Within r2SCAN + spin-orbit coupling, holes in ZnAlON (space group Pmc21) is found to have a thermoelectric power at 900 K and a carrier density of 1e+18 cm⁻³ of 761 μV/K, a thermoelectric power at 900 K and a carrier density of 1e+19 cm⁻³ of 562 μV/K, a thermoelectric power at 900 K and a carrier density of 1e+20 cm⁻³ of 366 μV/K and a thermoelectric power at 900 K and a carrier density of 1e+21 cm⁻³ of 182 μV/K.
Within HSE06 + spin-orbit coupling, hole transport in Ba3V2O8 (barium orthovanadate) (space group #166) is found to have a thermoelectric power at 900 K and a carrier density of 1e+18 cm⁻³ of 852 μV/K, a thermoelectric power at 900 K and a carrier density of 1e+19 cm⁻³ of 654 μV/K, a thermoelectric power at 900 K and a carrier density of 1e+20 cm⁻³ of 456 μV/K and a thermoelectric power at 900 K and a carrier density of 1e+21 cm⁻³ of 260 μV/K.
Holes in BiSb3Te3S3 (space group Cm) was studied in HSE06 + spin-orbit coupling, where its thermoelectric power at 900 K and a carrier density of 1e+18 cm⁻³ equals 26 μV/K, its thermoelectric power at 900 K and a carrier density of 1e+19 cm⁻³ equals 244 μV/K, its thermoelectric power at 900 K and a carrier density of 1e+20 cm⁻³ equals 174 μV/K and its thermoelectric power at 900 K and a carrier density of 1e+21 cm⁻³ equals 80 μV/K.
Hole transport in TlAsF6 (thallium hexafluoroarsenate) (space group #148) was studied in HSE06 + spin-orbit coupling, where its thermoelectric power at 900 K and a carrier density of 1e+18 cm⁻³ equals 850 μV/K, its thermoelectric power at 900 K and a carrier density of 1e+19 cm⁻³ equals 652 μV/K, its thermoelectric power at 900 K and a carrier density of 1e+20 cm⁻³ equals 453 μV/K and its thermoelectric power at 900 K and a carrier density of 1e+21 cm⁻³ equals 253 μV/K.
Holes in HfZrTiPd4As4 (space group Pm) was studied in r2SCAN + spin-orbit coupling (remark: The undoped crystal's own electrons and holes change the coefficient by 10 μV/K or more up to 10²⁰ per cm³ at 300 K, up to 10²¹ at 600 K and up to 10²¹ at 900 K, and the second set's often at heavier doping and lower temperature too. Those values hang on the overlap, and on giving electrons and holes the same relaxation time. r2SCAN can close a real gap. HSE06 gives these bands no gap), where its thermoelectric power at 900 K and a carrier density of 1e+18 cm⁻³ equals 24 μV/K, its thermoelectric power at 900 K and a carrier density of 1e+19 cm⁻³ equals 25 μV/K, its thermoelectric power at 900 K and a carrier density of 1e+20 cm⁻³ equals 30 μV/K and its thermoelectric power at 900 K and a carrier density of 1e+21 cm⁻³ equals 61 μV/K.
Within r2SCAN + spin-orbit coupling, hole transport in Ge3TeSe2 (space group #11) (remark: The undoped crystal's own electrons and holes change the coefficient by 10 μV/K or more up to 10¹⁸ per cm³ at 300 K, up to 10¹⁹ at 600 K and up to 10²⁰ at 900 K, and the second set's often at heavier doping and lower temperature too. Those values, of which some even have their sign reversed, hang on the gap, and on giving electrons and holes the same relaxation time. r2SCAN usually makes a gap too narrow. HSE06 gives these bands a gap of 0.42 eV) is found to have a thermoelectric power at 900 K and a carrier density of 1e+18 cm⁻³ of -111 μV/K, a thermoelectric power at 900 K and a carrier density of 1e+20 cm⁻³ of 159 μV/K and a thermoelectric power at 900 K and a carrier density of 1e+21 cm⁻³ of 63 μV/K.
Holes in Ag2TeSe2S (space group Cc) was studied in HSE06 + spin-orbit coupling, where its thermoelectric power at 900 K and a carrier density of 1e+18 cm⁻³ equals 683 μV/K, its thermoelectric power at 900 K and a carrier density of 1e+19 cm⁻³ equals 497 μV/K, its thermoelectric power at 900 K and a carrier density of 1e+20 cm⁻³ equals 302 μV/K and its thermoelectric power at 900 K and a carrier density of 1e+21 cm⁻³ equals 130 μV/K.
Within HSE06 + spin-orbit coupling, electron carriers in MgSeO4 (magnesium selenate) (space group #63) is found to have a thermoelectric power at 900 K and a carrier density of 1e+18 cm⁻³ of -550 μV/K, a thermoelectric power at 900 K and a carrier density of 1e+19 cm⁻³ of -353 μV/K and a thermoelectric power at 900 K and a carrier density of 1e+20 cm⁻³ of -169 μV/K.
Within r2SCAN + spin-orbit coupling, hole transport in Fe(C4H4N8)(SCN)2·2H2O (space group #2) (remark: The undoped crystal's own electrons and holes change the coefficient by 10 μV/K or more up to 10¹⁹ per cm³ at 600 K and up to 10²⁰ at 900 K, and the second set's often at heavier doping and lower temperature too. Those values hang on the gap, and on giving electrons and holes the same relaxation time. r2SCAN usually makes a gap too narrow; The holes are so heavy that they may hop rather than move in bands, which the calculation assumes) is found to have a thermoelectric power at 900 K and a carrier density of 1e+19 cm⁻³ of 47 μV/K, a thermoelectric power at 900 K and a carrier density of 1e+20 cm⁻³ of 291 μV/K and a thermoelectric power at 900 K and a carrier density of 1e+21 cm⁻³ of 189 μV/K.
Electron carriers in YSc3O6 (space group #11) was studied in r2SCAN + spin-orbit coupling, where its thermoelectric power at 900 K and a carrier density of 1e+18 cm⁻³ equals -642 μV/K, its thermoelectric power at 900 K and a carrier density of 1e+19 cm⁻³ equals -444 μV/K, its thermoelectric power at 900 K and a carrier density of 1e+20 cm⁻³ equals -248 μV/K and its thermoelectric power at 900 K and a carrier density of 1e+21 cm⁻³ equals -74 μV/K.